Calculated properties

Compound & Symmetry & Functional & Energy separation to the next valence band of the same spin [eV] \\
\hline
triclinic NaVTcS3 & P-1, No. 2 & DFT (r2SCAN) & 0.01 \\
hexagonal Ba3SrRe2O9 & P6_3/m, No. 176 & DFT (r2SCAN) & 0.00 \\
orthorhombic CsLiUSe3 & Cmcm, No. 63 & r2SCAN+rVV10 & 0.00 \\
triclinic Fe2HBr6 & P-1, No. 2 & r2SCAN+U+rVV10 & 0.06 \\
triclinic BaNiP2O7 & P-1, No. 2 & r2SCAN+U & 0.00 \\
Mg14MnCrO16 & Pmmm & r2SCAN+U & 1.53 \\
monoclinic Cs2Ag2PuSe4 & C2/m, No. 12 & r2SCAN+rVV10 & 0.00 \\
cubic Ba2InOsO6 & Fm-3m, No. 225 & DFT (r2SCAN) & 0.33 \\
La3BeCrS7 & P63 & DFT (r2SCAN) & 0.03 \\
triclinic Cs2KV3F12 & P-1, No. 2 & r2SCAN+U & 0.03 \\
monoclinic Rb2NaNpS4 & P2/m, No. 10 & r2SCAN+rVV10 & 0.32 \\
Li4TcO4 & P-1 & DFT (r2SCAN) & 0.18 \\